## YScCSe (space group R3m), (11-20) surface, 8.9 Å film
HSE06 results
surface electron affinity χ: 2.95 eV